compound & theory & zz component of the K electric-field-gradient tensor in its principal axis system [×10²¹ V/m²] & EFG asymmetry parameter η at the K site & magnitude of the K quadrupole coupling constant [MHz] & maximum potassium nuclear quadrupole resonance (NQR) frequency [MHz] & zz component of the Cu electric-field-gradient tensor in its principal axis system [×10²¹ V/m²] & EFG asymmetry parameter η at the Cu site \\
\hline
mitscherlichite (K$_2$CuCl$_4$·2H$_2$O) & r2SCAN+U & 0.116 & 0.00 & 0.170 & 0.085 & -16.7 & 0.20 \\